Computed values

compound & space group & method & remark & result \\
\hline
CeSnO₄ & No. 123 & HISS & - & volume of the unit cell (Z = 1) 71.03 Å³ \\
ZrTiSiGe & No. 6 & PET-MAD-S 1.6 (machine-learned potential) & - & volume of the unit cell 135.2 Å³; number of formula units Z 2; volume per atom 16.91 Å³ \\
Sr₂Y₂As₃Cl & No. 166 & r2SCAN+rVV10 & - & volume of the unit cell (hexagonal axes) 651.6 Å³; number of atoms in the cell 24 \\
ordered Cd₀.₆Zn₀.₄S₀.₂Te₀.₈ & No. 8 & DFT-r2SCAN & - & volume of the unit cell (20 atoms) 605.9 Å³ \\
ZrAl₅C₆ & No. 12 & DFT-PBE & - & volume of the unit cell (24 atoms) 250.6 Å³; volume per atom 10.44 Å³ \\
NaNCO & No. 160 & DFT-PBEsol & - & volume of the unit cell (hexagonal axes, Z = 3) 170.7 Å³; volume per atom 14.23 Å³ \\
VBO₄ & No. 4 & DFT-r2SCAN & - & volume of the unit cell (Z = 2) 166.6 Å³; volume per atom 13.88 Å³ \\
LaAuO3 & R-3c & DFT-r2SCAN & - & volume of the unit cell (hexagonal axes, Z = 6) 416.9 Å³; volume per atom 13.90 Å³ \\
InAlGaN3 & Cm & SCAN & - & volume of the unit cell 295.4 Å³; number of formula units Z 4 \\
Mg8Si3Ge & Pm-3m & DFT-PBEsol & - & volume of the unit cell (12 atoms) 253.8 Å³ \\
Cr₃Co₁₃ & No. 38 & DFT-PBEsol & doubtful & volume of the unit cell (Z = 2) 329.3 Å³ \\
HfWO4 & Pc & DFT-PBE & - & volume of the unit cell (Z = 2) 133.7 Å³ \\